{"formula": "tetragonal barium gallium tantalum oxide (Ba2GaTaO6)", "sg": "P4/mmm", "xc": "r2SCAN meta-GGA", "lowest Γ-point phonon frequency excluding acoustic modes (imaginary reported as negative) [cm-1]": 83.07, "mean linear expansion coefficient α at 300 K [ppm/°C]": 10.75, "thermodynamic Grüneisen parameter γth at 300 K": 2.028, "molar heat capacity at constant pressure and 300 K [J/(mol K)]": 209.1, "entropy at 298.15 K [J/(mol K)]": 232.6}
{"formula": "Ba4Ir3TaO12", "sg": "R-3m", "xc": "r2SCAN meta-GGA", "phonon entropy at 50 K [J/(mol K)]": 46, "phonon entropy at 100 K [J/(mol K)]": 146, "phonon entropy at 200 K [J/(mol K)]": 332, "phonon entropy at 298 K [J/(mol K)]": 478, "phonon entropy at 600 K [J/(mol K)]": 786, "phonon entropy at 1000 K [J/(mol K)]": 1030}
{"formula": "L21 ScCo2Sn", "case": "at p = 5 GPa", "xc": "PBEsol+DMFT", "electronic heat capacity coefficient [mJ/(mol K²)]": 33.688}
{"formula": "cubic Li-Mo-Ru-Ga compound LiMoRuGa", "sg": "F-43m", "xc": "r2SCAN meta-GGA", "Cv(50 K) [J/(mol K)]": 14.8, "Cv(100 K) [J/(mol K)]": 45.6, "Cv(200 K) [J/(mol K)]": 75.6, "Cv(298 K) [J/(mol K)]": 87.2, "Cv(600 K) [J/(mol K)]": 96.4, "Cv(1000 K) [J/(mol K)]": 98.4}